[DFT (r2SCAN)] ZrRuGa5 (No. 123): mean Bader charge (Zr) = 1.37 e, mean Bader charge (Ru) = -0.96 e, mean Bader charge (Ga) = -0.08 e
[DFT (r2SCAN)] Cu0.25Ag0.75AlS2 (I-42d), random alloy: mean nearest neighbour distances (Cu–S) = 2.36 Å, mean nearest neighbour distances (Ag–S) = 2.55 Å
[hybrid DFT (HSE06)] Y4Hf3Zr3O18 (Cm): calculated smallest direct gap = 4.518 eV
[r2SCAN+rVV10] Ag2ZnGeTe4 (No. 82): volume = 30 Å³ per atom
[DFT (r2SCAN)] Sc4Ir5In (P4/mmm): states at the Fermi level per eV per atom of its element (Sc 3d) = 0.052, states at the Fermi level per eV per atom of its element (Ir 5d) = 0.21, states at the Fermi level per eV per atom of its element (In 5s) = 0.004, states at the Fermi level per eV per atom of its element (In 5p) = 0.060
[HSE06 + spin-orbit coupling] In0.3125Ga0.6875As/Al0.75Ga0.25As0.9375P0.0625 interface on GaAs(001): electron barrier from the first layer into the second = 0.514 eV, hole barrier from the first layer into the second = 0.576 eV, calculated first layer's gap = 0.878 eV, calculated second layer's gap = 1.97 eV
[hybrid DFT (HSE06)] MoPt4 (No. 166) (remark: without LO-TO splitting): highest zone-center phonon = 251 cm⁻¹
[r2SCAN+U] Y5W2O12 (C2/m), (11-2) surface: surface energy = 1.1 J/m²
[hybrid DFT (HSE06)] glassy Hf18.18Si18.18O45.45N18.18, substitutional La impurity at the Hf site (LaHf) (remark: this method failed its lab check in oxides; a learned potential made the glass): standard deviation over sites of the transition level above valence band (0/-1) = 0.21 eV
[r2SCAN+rVV10] CaMgPBr (No. 166): mean Bader charge (Ca) = 1.51 e, mean Bader charge (Mg) = 1.61 e, mean Bader charge (P) = -2.34 e, mean Bader charge (Br) = -0.79 e
[r2SCAN+rVV10] C26H10F2N4Se2 (No. 2): bulk modulus = 14 GPa
[DFT (r2SCAN)] ScHf5 (No. 189) (remark: metallic, and in good metals electrons carry most of the heat): electronic thermal conductivity by Wiedemann Franz at 300 K = 20 W/(m K), bulk over shear modulus = 1.63, longitudinal sound speed = 3.97 km/s, transverse sound speed = 2.31 km/s, mean sound speed = 2.56 km/s, Debye temperature = 270 K, minimum lattice thermal conductivity = 0.60 W/(m K)